First-principles data

- CuNpF6 (I4/m): DFT (r2SCAN) energy above hull 62 meV/atom, cohesive energy 4.82 eV/atom, density 4.93 g/cm³, formation energy with spin-orbit coupling -3.125 eV/atom
- LaYO2Br2 (P4mm, #99): r2SCAN+rVV10 volume 20.7 Å³/atom
- TiMoGeSi3 (C2, #5): PET-OMat-S (machine-learned potential) bulk modulus 164 GPa
- CaBi2O4 (R3m, #160): DFT (r2SCAN) gap slope with pressure -5.0 meV/GPa, computed gap slope with log volume 0.51 eV, computed least direct gap slope with log volume -0.53 eV, hydrostatic bulk modulus 102 GPa
- wurtzite aluminium nitride (P63mc, #186), complex formed by a carbon substitutional on nitrogen and a hydrogen interstitial (C_N–H_i): hybrid DFT (HSE06) binding energy (positive if they attract) (Fermi level at mid-gap) 2.05 eV, binding energy (positive if they attract) (Fermi level at the conduction band's bottom) -0.46 eV, binding energy (positive if they attract) (between neutral defects) 4.44 eV
- ScWN3 (R3c), O on N's site, in equilibrium with the phases into which the crystal would decompose: r2SCAN with HSE06 band edges formation energy with Fermi level in mid gap -0.44 eV
- CaSnBi2 (P4/mmm, #123): r2SCAN+rVV10 shear modulus 13.4 GPa, Young's modulus 36.6 GPa, Poisson ratio 0.37, density 8.03 g/cm³, hydrostatic bulk modulus 46.0 GPa, universal anisotropy index 3.8
- SrPt3Ge (P4/nmm, #129): DFT (r2SCAN) reflectance (450 nm) 56 %, reflectance (550 nm) 62 %, reflectance (633 nm) 62 %, reflectance (650 nm) 62 %
- W3Ta on amorphous ZrO2: DFT (r2SCAN) (remark: a learned potential made the glass) work function of the parted electrode 4.205 eV, unrelaxed work of separation 3.381 J/m²
- InVF6 (P-31c, #163): hybrid DFT (HSE06) computed least direct gap 3.71 eV
- Sr2In (I4/mmm, #139): DFT (r2SCAN) (remark: metallic, and in good metals electrons carry most of the heat) electronic thermal conductivity by Wiedemann Franz at 300 K 22 W/(m K), bulk over shear modulus 1.48, longitudinal sound speed 3.13 km/s, transverse sound speed 1.86 km/s, mean sound speed 2.06 km/s, Debye temperature 178 K, minimum lattice thermal conductivity 0.32 W/(m K)
- Ni5Ir2Zn (Fmm2, #42): DFT (r2SCAN) states at Fermi level with spin-orbit coupling 1.15 per eV per atom, cohesive energy with spin-orbit coupling 4.68 eV/atom
- wurtzite indium monoantimonide, conduction-band electrons: r2SCAN with spin–orbit coupling (remark: The undoped crystal's own electrons and holes change the coefficient by 10 μV/K or more up to 10¹⁸ per cm³ at 600 K and up to 10¹⁹ at 900 K, and the second set's often at heavier doping and lower temperature too. Those values hang on the gap, and on giving electrons and holes the same relaxation time. r2SCAN can close a real gap. HSE06 gives these bands a gap of 0.12 eV) highest power factor over relaxation time (300 K) 2.3 ×10¹⁰ W/(m K² s), highest power factor over relaxation time (600 K) 7.9 ×10¹⁰ W/(m K² s), highest power factor over relaxation time (900 K) 18 ×10¹⁰ W/(m K² s)
- GdPdAl (Pnma, #62): PBEsol+DMFT largest lasting moment of a d shell in the paramagnet 0.009 μB, largest instantaneous moment of a d shell 0.766 μB, mass enhancement of the quasiparticles 1.004
- AuRu(PO4)2 (P-1, #2): DFT (r2SCAN) (remark: without LO-TO splitting) top optical phonon 1125 cm-1
- Hf3VCo4 (P4/mmm, #123), +1% isotropic strain within the (001) plane: HISS density of states within about 0.2 eV of the Fermi level 0.242 states/eV per atom, spin polarisation near the Fermi level 70.93 %, largest spin moment on one atom 1.681 μB
- nickel monosilicide (Pmmn, #59): PET-MAD-S 1.6 (machine-learned potential) lowest optical phonon at the zone centre (negative if imaginary) 179.2 cm⁻¹
- Zr4Ru5Ga (P4/mmm, #123): DFT (r2SCAN) elastic constant (C11) 356 GPa, elastic constant (C12) 111 GPa, elastic constant (C13) 112 GPa, elastic constant (C33) 379 GPa, elastic constant (C44) 68.8 GPa, elastic constant (C66) 81.7 GPa
- InCoTiSe3 (P21/m, #11), neutral indium interstitial (In_i), calculated in a cell of 36 atoms: AM05 density of states within about 0.4 eV of the Fermi level 0.548 states/eV per atom, spin polarisation near the Fermi level -21.93 %, net spin moment of the cell 5.233 μB, largest spin moment on one atom 1.000 μB
- fluorite-type platinum dialuminide: DFT (r2SCAN) states at Fermi level with spin-orbit coupling 0.39 per eV per atom, cohesive energy with spin-orbit coupling 5.07 eV/atom
- LaAlO3 (0001) [R-3c]/Si2N2O (110) [Cmc21] interface: r2SCAN+rVV10 with HSE06 band edges valence offset (film less substrate) -1.93 eV, conduction offset (film less substrate) -3.34 eV
- Mg3RhZn (Pmmn): DFT (r2SCAN) elastic constant (C44) 1.6 GPa, elastic constant (C55) 30.5 GPa, elastic constant (C66) 29.6 GPa
- NiCu3Zn2 (C2/m, #12): DFT (r2SCAN) plasma frequency 6.15 eV, rms Fermi velocity 7.84 ×10⁵ m/s, resistivity times mean free path 10.8 ×10⁻¹⁶ Ω m², lowest plasma frequency 5.06 eV, highest plasma frequency 7.14 eV, resistivity times mean free path along best axis 8.20 ×10⁻¹⁶ Ω m²
- Sr(VO)2(PO4)2·4H2O (Cc): r2SCAN+U shifted to the HSE06 gap refractive index at long wavelengths 1.71, electronic permittivity 2.92, refractive index at 589 nm 1.73, birefringence at long wavelengths 0.134, birefringence at 589 nm 0.141, Abbe number 50
- CsRbNpF6 (P-31c, #163): r2SCAN shifted to the HSE06 gap refractive index at long wavelengths 1.41, electronic permittivity 1.99, refractive index at 589 nm 1.42, birefringence at long wavelengths 0.017, birefringence at 589 nm 0.017, Abbe number 81
- tungstia (Pnma, #62), conduction-band electrons: HSE06 with spin–orbit coupling Seebeck coefficient at 600 K (doping 1e+18 per cm³) -617 μV/K, Seebeck coefficient at 600 K (doping 1e+19 per cm³) -424 μV/K, Seebeck coefficient at 600 K (doping 1e+20 per cm³) -252 μV/K, Seebeck coefficient at 600 K (doping 1e+21 per cm³) -87 μV/K
- BaCrF7 (P21/c, #14): r2SCAN+U elastic constant (C44) 14.5 GPa, elastic constant (C55) 16.2 GPa, elastic constant (C66) 13.1 GPa, elastic constant (C15) 4.3 GPa, elastic constant (C25) -4.0 GPa, elastic constant (C35) -1.1 GPa
- MgVO2 (C2/m, #12), +2% uniaxial deformation along [100]: hybrid DFT (HSE06) longest distance from Mg to its first shell of neighbours 2.104 Å, mean transverse strain -0.416 %
- Mg5Rh4Zn (P4/mmm): DFT (r2SCAN) width of hyperbolic range 0.00 eV, mean interband ε2 from 800 to 2500 nm 31
- MgSnP2O7 (P21/c, #14): DFT (r2SCAN) electron mass (along b) 1.6 m_e, electron mass (at 4° from c) 3.2 m_e, electron mass (at 4° from the normal to the bc plane) 6.0 m_e
- Ba3Sr3As4P2 (P-62m, #189), 600 K: r2SCAN+rVV10 frequency below which heat is carried in 100 nm grains (50%) 53 cm-1, frequency below which heat is carried in 100 nm grains (90%) 103 cm-1
- Tl2Hg5Te8 (I-4m2, #119), temperature: 300: Boltzmann equation in the hybrid HSE06 mean width of the phonons, as a share of their frequency, at 300 K by the Boltzmann equation in HSE06 5.42 %, share of the lattice thermal conductivity that is tunnelling between modes at 300 K by the Boltzmann equation in HSE06 12.30 %